DFT results

According to r2SCAN with HSE06 band edges, nitrogen substituting for oxygen (NO) in TaBiO4 in Pnna, no. 52 (8e site at (0.08, 0.1, 0.91), most favorable growth conditions for the defect) (remark: further charges may be stable) has a formation energy with Fermi level in mid gap of 2.67 eV.

According to r2SCAN+U, MoNa5O5 in C2/m, no. 12 has an energy above hull of 40 meV/atom and a density of 3.47 g/cm³.

According to r2SCAN meta-GGA, NiTa3C in Cmcm, no. 63 has an energy of formation of -0.48 eV/atom.

At the r2SCAN+SOC level, electrons in Ag3NbS4 in P-43m shows a highest power factor over relaxation time (300 K) of 13 ×10¹⁰ W/(m K² s), a highest power factor over relaxation time (600 K) of 23 ×10¹⁰ W/(m K² s) and a highest power factor over relaxation time (900 K) of 23 ×10¹⁰ W/(m K² s).

According to DFT-LDA, PtSnZrTe6 in Cm, no. 8 has a density of states within about 0.2 eV of the Fermi level of 0.262 states/eV per atom.

According to GW (G0W0@r2SCAN), HfS2 in R-3m, no. 166 has a calculated smallest direct gap of 3.365 eV.

At the HSE06+D3 level, Mo2KO4F5 in Pnma, no. 62 shows a calculated band gap of 4.70 eV.

According to PBEsol+U, defect chalcopyrite Ga2MnSe4 (parallel (FM) spin order) has a net moment of 0.71 μB/atom.

According to r2SCAN meta-GGA, PtCuAsS2 in Cmc2_1, no. 36 has a resistivity times mean free path along worst axis of 497 ×10⁻¹⁶ Ω m².

According to HSE06 hybrid DFT, a germanium vacancy (VGe) in Mg3CaGeN4 in Cm, no. 8 has a transition level above valence band (+2/0) of 0.99 eV, a transition level below conduction band (+2/0) of 1.33 eV, a transition level above valence band (-3/-4) of 2.12 eV and a transition level below conduction band (-3/-4) of 0.20 eV.

At the r2SCAN meta-GGA level, AlMoHf in Imma, no. 74 shows a mean Bader charge (Hf) of 1.24 e, a mean Bader charge (Mo) of -1.74 e and a mean Bader charge (Al) of 0.50 e.

At the r2SCAN+SOC level, negative charge carriers (e⁻) in beta-GaLiO2 shows a Seebeck coefficient at 300 K (doping 1e+18 per cm³) of -380 μV/K, a Seebeck coefficient at 300 K (doping 1e+19 per cm³) of -192 μV/K and a Seebeck coefficient at 300 K (doping 1e+20 per cm³) of -58 μV/K.

According to r2SCAN meta-GGA, Ba3SrIr2O9 in P-3m1 has a field gradient Vzz (Sr) of -4.09 ×10²¹ V/m², a field gradient's asymmetry (Sr) of 0.00, a quadrupole coupling size (Sr) of 30.2 MHz and a highest NQR line (Sr) of 5.03 MHz.

At the r2SCAN+rVV10 level, Fe2RbSe3 in Cmcm, no. 63 (remark: without LO-TO splitting) shows a top optical phonon of 315 cm-1.

At the r2SCAN meta-GGA level, a (010) slab of InAgS2 in Pna2_1, no. 33 (InAgS2 termination above InAgS2) shows a surface energy of 0.43 J/m2.

At the r2SCAN+rVV10 level, Al2GeTe in I-42d, no. 122 shows a highest phonon frequency of 404 cm-1, a highest longitudinal phonon frequency at gamma of 404 cm-1, a mean phonon frequency of 204 cm-1, a Debye temperature of the mean phonon frequency of 392 K, a widest phonon gap of 49 cm-1 and a zero point energy of 38.0 meV/atom.

According to HSE06 hybrid DFT, Ce2LaRb3S6 in C2/m, no. 12 has a calculated band gap of 2.99 eV.

At the r2SCAN meta-GGA level, RuLiKF6 in P312, no. 149 shows a nearest neighbours (Ru–F) of 1.93 Å, a nearest neighbours (Li–F) of 2.03 Å and a nearest neighbours (K–F) of 2.64 Å.

According to r2SCAN meta-GGA, Mg4RhHg2Ag in R-3m has a volume of 17.9 Å³/atom.

According to r2SCAN meta-GGA, CoZrB4 in Pbam, no. 55 has a shear modulus of 189 GPa, a Young's modulus of 457 GPa, a Poisson ratio of 0.21, a density of 6.15 g/cm³, a hydrostatic bulk modulus of 262 GPa and a universal anisotropy index of 0.19.

At the r2SCAN meta-GGA level, AlScAg2O4 in P-3m1, no. 164 shows an electron density of states mass of 0.62 m_e, an effective density of conduction states at 300 K of 1.2e+19 per cm³, a distance to the next conduction band of 1.47 eV, a hole mass of 1.2 m_e, a hole density of states mass of 6.3 m_e and an effective density of valence states at 300 K of 4e+20 per cm³.

According to DFT-LDA, TiNi3Y2Ge4 in P-4m2, no. 115 has a density of states within about 0.4 eV of the Fermi level of 0.533 states/eV per atom.

At the r2SCAN meta-GGA level, Nb7As4 in C2/m shows a mean Bader basin volume (Nb) of 15.7 Å³ and a mean Bader basin volume (As) of 19.5 Å³.

At the r2SCAN+rVV10 level, NbAlInSe5 in C2, no. 5 shows a density of 5.05 g/cm³, an energy above competing phases of 34 meV/atom and a cohesive energy of 4.21 eV/atom.

According to r2SCAN meta-GGA, NiY3 in Pnma, no. 62 has a magnetisation of 0.079 T and a spin polarisation at Fermi level of 3 %.

At the r2SCAN meta-GGA level, RhRuP in F-43m, no. 216 shows a volume of 14.0 Å³/atom.

According to r2SCAN+SOC, hole-type charge carriers in Ruddlesden-Popper Ti2Ca3O7 (remark: The holes are so heavy that they may hop rather than move in bands, which the calculation assumes) has a Seebeck coefficient at 600 K (doping 1e+18 per cm³) of 850 μV/K, a Seebeck coefficient at 600 K (doping 1e+19 per cm³) of 652 μV/K, a Seebeck coefficient at 600 K (doping 1e+20 per cm³) of 453 μV/K and a Seebeck coefficient at 600 K (doping 1e+21 per cm³) of 254 μV/K.

According to r2SCAN meta-GGA, SnSc6As2S3 in C2/m, no. 12 has an interband ε2 (0.5 eV) of 19, an interband ε2 (0.75 eV) of 11, an interband ε2 (1 eV) of 9.2, an interband ε2 (1.25 eV) of 8.5, an interband ε2 (1.5 eV) of 9.4 and an interband ε2 (2 eV) of 11.

According to r2SCAN+DMFT at 600 K with J = 0.57 eV and a fixed double counting, Ti4Fe3Zn5 in P-6m2 (j: 0.57, double counting: fixed, bands: r2scan, kelvin: 600) has a magnetic ions' share of the states at the poorer edge of the gap by DMFT, taken as 0 if there is no gap or a wide band sets it of 0.00 %.

According to PET-OMAD-S (machine-learned potential), Sr4Pd8Bi3Sb in Fmm2 (-1.5% biaxial strain in the (010) plane) has an energy relative to the unstrained cell of 3.413 meV/atom and a mean in-plane stress, positive in tension of -1.545 GPa.

According to r2SCAN meta-GGA, SrPtGaGe2 in I-4m2 has a permittivity at 633 nm (ε1) of -1.1 and a permittivity at 633 nm (ε2) of 22.

According to r2SCAN meta-GGA, KCuO2 in Cmcm (at 300 K) has a median speed (heat carriers along the worst direction) of 1.4 km/s and a median lifetime (heat carriers along the worst direction) of 11 ps.